Computed values

Crystal & Space group & Method & Volume of the conventional unit cell (16 atoms) [Å³] \\
\hline
SrHOBr & C2/m & r²SCAN+D3(BJ) & 325.3 \\